formula  space group  system  theory  result
HfZr3S8  R-3m  -  r2SCAN+rVV10  shortest Hf–S bond length 2.54 Å; shortest Zr–S bond length 2.56 Å
cesium hydrosulfide (CsHS)  P2_1/m  on the lattice of CsHSe  DFT (PBEsol)  lowest zone-center optical phonon frequency (negative if imaginary) 26.85 cm-1; mean electronic dielectric constant ε∞ 2.817; polarization-averaged long-wavelength refractive index 1.679
La3Mn2Sb3O14  R-3m  Bi substituting for Sb, 1 in 6  HISS  computed widest gap in the density of states around EF 2.586 eV; computed energy gap between occupied and unoccupied states 2.586 eV; total spin moment per cell 18 μ_B; maximum site-projected spin moment 4.489 μ_B
cubic NiAl(110)/tetragonal Bi2O2Se(103) junction  -  -  r2SCAN+rVV10  minimum interfacial distance 1.81 Å